Computed values

ordered Hf0.5Zr0.5O2 [Pc], interstitial O next to interstitial O, alloy in an ordered configuration
functional: HSE06
remark: O_i–O_i(-4) may not be converged
metastable trap level Et − Ev (−3/−4): 1.68 eV
metastable trap depth Ec − Et (−3/−4): 3.91 eV

polar orthorhombic hafnium oxide [Pca21], Ti-on-Hf substitution next to an Al-on-Hf substitution
functional: HSE06
metastable trap level Et − Ev (−4/−5): 5.92 eV
metastable trap depth Ec − Et (−4/−5): 0.16 eV

carbon [Fd-3m], interstitial C next to Mg on a lattice site
functional: HSE06
remark: Mg_C–C_i(0) has rearranged away from the named sites
metastable trap level Et − Ev (0/−1): 2.81 eV
metastable trap depth Ec − Et (0/−1): 2.50 eV

monoclinic ZrO2 [P21/c], F on O's site next to N on O's site
functional: HSE06
metastable trap level Et − Ev (+1/0): 1.35 eV
metastable trap depth Ec − Et (+1/0): 3.86 eV